First-principles data

Formula, Space group, Method, Bulk modulus [GPa]
tetragonal Pd5TlSi, P4/mmm, r²SCAN, 158
orthorhombic YZrRe2Os2, Cmc21, r²SCAN, 241
tetragonal In3B2As5, I-4m2, PBEsol, 75
triclinic BaCuIrO5, P-1, r²SCAN, 68